First-principles data

[DFT (r2SCAN)] FeNi₃ (#139), dilute Si impurity (remark: it replaces Fe): dissolution enthalpy under solute-saturated conditions = 0.75 eV, solute-induced volume change = -1.5 Å³ per solute atom
[DFT (r2SCAN)] ZrIn₃ (#139), dilute Mn impurity (remark: it replaces In): dissolution enthalpy under solute-saturated conditions = 0.45 eV, solute-induced volume change = -4.3 Å³ per solute atom, impurity magnetic moment = 4.2 μ_B
[DFT (r2SCAN)] famatinite-type Cu₃SbSe₄, dilute Sn impurity (remark: it replaces Sb): dissolution enthalpy under solute-saturated conditions = -0.07 eV, solute-induced volume change = -3.3 Å³ per solute atom
[DFT (r2SCAN)] MoP (P-6m2), dilute Sb solute (remark: it replaces P): dissolution enthalpy under solute-saturated conditions = 1.58 eV, solute-induced volume change = 10.7 Å³ per solute atom
[DFT (r2SCAN)] Ta₂Ge (#62), dilute Au impurity (remark: it replaces Ge): dissolution enthalpy under solute-saturated conditions = 0.63 eV, solute-induced volume change = 4.4 Å³ per solute atom
[DFT (r2SCAN)] LaRh₃Si₂ (#74), dilute Ru impurity (remark: it replaces Rh): dissolution enthalpy under solute-saturated conditions = 0.02 eV, solute-induced volume change = 0.0 Å³ per solute atom
[DFT (r2SCAN)] η-carbide-type Ti₄Ni₂O, dilute Co impurity (remark: it replaces Ni): dissolution enthalpy under solute-saturated conditions = 0.16 eV, solute-induced volume change = -2.0 Å³ per solute atom, impurity magnetic moment = -0.5 μ_B
[DFT (r2SCAN)] ErCd₃ (#63), dilute Ni impurity (remark: it replaces Cd): dissolution enthalpy under solute-saturated conditions = 0.83 eV, solute-induced volume change = -11.3 Å³ per solute atom
[DFT (r2SCAN)] PrRhIn5 (P4/mmm), dilute Mn solute (remark: it replaces Rh; 4f moments left out): dissolution enthalpy under solute-saturated conditions = 0.19 eV, solute-induced volume change = 5.8 Å³ per solute atom, impurity magnetic moment = 3.5 μ_B
[DFT (r2SCAN)] hexagonal V₅Si₃, dilute Hf impurity (remark: it replaces V): dissolution enthalpy under solute-saturated conditions = 0.45 eV, solute-induced volume change = 6.8 Å³ per solute atom
[DFT (r2SCAN)] rock-salt ZrN (Fm-3m), dilute W solute (remark: it replaces Zr): dissolution enthalpy under solute-saturated conditions = 1.34 eV, solute-induced volume change = -4.4 Å³ per solute atom
[DFT (r2SCAN)] θ-CuAl₂, dilute Ga impurity (remark: it replaces Al): dissolution enthalpy under solute-saturated conditions = 0.39 eV, solute-induced volume change = 0.7 Å³ per solute atom, E_bind of the solute with its most strongly bound neighboring vacancy = 0.09 eV
[r2SCAN+rVV10] NiBi₃ (#62), dilute Te impurity (remark: it replaces Bi): dissolution enthalpy under solute-saturated conditions = 0.35 eV, solute-induced volume change = 0.8 Å³ per solute atom
[DFT (r2SCAN)] fct CoPt, dilute Mo impurity (remark: it replaces Co): dissolution enthalpy under solute-saturated conditions = 0.46 eV, solute-induced volume change = 4.3 Å³ per solute atom, impurity magnetic moment = -0.5 μ_B
[DFT (r2SCAN)] TiCuGe (#62), dilute Rh impurity (remark: it replaces Cu): dissolution enthalpy under solute-saturated conditions = -0.02 eV, solute-induced volume change = 2.5 Å³ per solute atom
[DFT (r2SCAN)] Ta₃AlC₂ MAX phase, dilute Ir impurity (remark: it replaces Al): dissolution enthalpy under solute-saturated conditions = 2.75 eV, solute-induced volume change = 1.5 Å³ per solute atom
[DFT (r2SCAN)] tetragonal WSi₂, dilute Ga impurity (remark: it replaces Si): dissolution enthalpy under solute-saturated conditions = 0.13 eV, solute-induced volume change = 2.3 Å³ per solute atom
[DFT (r2SCAN)] Mo2N (I41/amd), dilute Zr solute on Mo's site: dissolution enthalpy under solute-saturated conditions = 1.10 eV, solute-induced volume change = 4.6 Å³ per solute atom
[DFT (r2SCAN)] Hf₂TiN₂ (#12), dilute Zr impurity (remark: it replaces Hf): dissolution enthalpy under solute-saturated conditions = -0.07 eV, solute-induced volume change = 1.2 Å³ per solute atom
[DFT (r2SCAN)] epsilon-AuSn₂, dilute Mn impurity (remark: it replaces Au): dissolution enthalpy under solute-saturated conditions = 0.92 eV, solute-induced volume change = -3.9 Å³ per solute atom, impurity magnetic moment = 3.5 μ_B
[DFT (r2SCAN)] C40 VSi₂, dilute boron incorporated on the silicon sublattice: dissolution enthalpy under solute-saturated conditions = 1.79 eV, solute-induced volume change = -6.0 Å³ per solute atom
[DFT (r2SCAN)] Ni4Ge3Si (P21/m), dilute Rh solute (remark: it replaces Ni): dissolution enthalpy under solute-saturated conditions = -0.08 eV, solute-induced volume change = 3.8 Å³ per solute atom
[DFT (r2SCAN)] SrMo6S8 (R-3), dilute Si solute (remark: it replaces S): dissolution enthalpy under solute-saturated conditions = 1.94 eV, solute-induced volume change = -2.4 Å³ per solute atom